Calculated properties

Formula, Symmetry, Method, Result
KV3Sb5, P6/mmm, r²SCAN+rVV10, volume of the unit cell (Z = 1) 232.1 Å³
monoclinic Ag1 Pd8 Te2, "C2/m, No. 12", DFT-PBEsol, volume of the unit cell (Z = 2) 357.0 Å³; volume per atom 16.23 Å³
tetragonal Co1 N2 Zr2, "I4/mmm, No. 139", DFT (r2SCAN), volume of the unit cell 119.7 Å³; number of atoms in the cell 10
Heusler ZrNi2Al, -, DFT-PBEsol, volume of the unit cell 222.2 Å³; number of formula units Z 4
LuCd2NbO6, R3, hybrid DFT (HSE06), volume of the unit cell (hexagonal axes) 395.7 Å³; number of formula units Z 3; volume per atom 13.19 Å³
rutile stannic oxide, "P42/mnm, No. 136", DFT-PBEsol, volume of the unit cell 73.53 Å³; number of formula units Z 2
rhombohedral Al3 Ca2 Pd1, "R-3m, No. 166", DFT (LDA), "volume of the unit cell (hexagonal axes, 18 atoms) 341.9 Å³"
orthorhombic Bi4 Pb3 Pd3, "Cmcm, No. 63", DFT (r2SCAN), volume of the unit cell 1063 Å³; number of atoms in the cell 40
tetragonal Mg3 Pd1 Ru5 Sn3, "I-4m2, No. 119", DFT (r2SCAN), volume of the unit cell 375.6 Å³; number of atoms in the cell 24; volume per atom 15.65 Å³
RbZnInBr4, P21/m, r²SCAN+rVV10, volume of the unit cell 457.8 Å³; number of formula units Z 2; volume per atom 32.70 Å³
orthorhombic Cd1 Mg1 S1 Se1, "Pmm2, No. 25", SevenNet-l3i5 (machine-learned potential), volume of the unit cell (8 atoms) 211.6 Å³; volume per atom 26.45 Å³
tetragonal Ge3 Pb1 Se4, "I4/mmm, No. 139", rev-vdW-DF2, volume of the unit cell 386.9 Å³; number of atoms in the cell 16; volume per atom 24.18 Å³
hexagonal Ga1 Nb1 Zr1, "P63/mmc, No. 194", DFT (r2SCAN), volume of the unit cell (Z = 2) 109.9 Å³
tetragonal Al1 In1 P2, "P-4m2, No. 115", DFT-PBEsol, volume of the unit cell 90.84 Å³; number of atoms in the cell 4; volume per atom 22.71 Å³
monoclinic CH3Br, "P21/c, No. 14", rVV10, volume of the unit cell 266.4 Å³; number of atoms in the cell 20
hexagonal Bi1 Hf6 Hg1 Pb1, "P-6, No. 174", hybrid DFT (HSE06), volume of the unit cell (9 atoms) 203.6 Å³